1. Fe₂CaCl₆ [C2/m]: r²SCAN+U+rVV10 V/N 23.6 Å³ per atom
2. Ra2BaMoO6 [I4/m]: r²SCAN V/N 17.4 Å³ per atom